1. Ge₃Si₃N₈ [Imm2, #44]: PET-OMat-S (machine-learned potential) volume of the conventional unit cell 260.3 Å³, number of formula units Z 2, volume per atom 9.295 Å³
2. ZnI₃Br [I4₁22, #98]: GGA-PBE cell volume (40 atoms) 6464 Å³
3. YAgOSe [R3m, #160]: GGA-PBEsol volume of the unit cell (hexagonal axes, 12 atoms) 217.3 Å³
4. MgAl intermetallic [Imma, #74]: GGA-PBE cell volume V (16 atoms) 310.0 Å³, volume per atom 19.37 Å³
5. Ti4C3N [R-3m]: GGA-PBE cell volume V (hexagonal axes, Z = 3) 240.1 Å³, volume per atom 10.00 Å³
6. Ba₂InSbO₆ [P4/mmm, #123]: r2SCAN-L cell volume 145.6 Å³, number of formula units Z 1
7. Mg₃Ru₂In₅ intermetallic [Pmm2, #25]: r²SCAN unit cell volume 215.2 Å³, number of formula units Z 1
8. MgSc₂In intermetallic [C2/m, #12]: r²SCAN volume of the unit cell 179.5 Å³, number of atoms in the cell 8
9. La₇Ni₃ intermetallic [P6₃mc, #186]: r²SCAN volume of the unit cell (20 atoms) 569.0 Å³
10. CaZrO₃ (calcium zirconium oxide) [R-3c, #167]: HSE volume of the unit cell (hexagonal axes) 392.4 Å³, number of formula units Z 6
11. TaW2B6 [R-3m]: N12 unit cell volume (hexagonal axes, Z = 3) 241.6 Å³
12. Ca₂Au₁₀AlGa intermetallic [P-4m2, #115]: GGA-PBEsol unit cell volume 259.8 Å³, number of atoms in the cell 14